DFT results

compound & observed & functional & vibrational entropy S$_{vib}$ at T = 50 K [J/(mol K)] & vibrational entropy S$_{vib}$ at T = 100 K [J/(mol K)] & vibrational entropy S$_{vib}$ at T = 200 K [J/(mol K)] & vibrational entropy S$_{vib}$ at T = 298 K [J/(mol K)] & vibrational entropy S$_{vib}$ at T = 600 K [J/(mol K)] & vibrational entropy S$_{vib}$ at T = 1000 K [J/(mol K)] \\
\hline
LiNbO3-type MnTiO$_{3}$ & MnTiO3 (R-3): standard entropy = 25.3 cal/(mol K) (298 K) & r²SCAN+U & 3.5 & 18.0 & 56.5 & 91.5 & 167.0 & 228.0 \\